{"formula": "Ti₃CSb", "sg": "Cmcm, orthorhombic", "xc": "r2SCAN+rVV10", "E_form [eV/atom]": -0.80}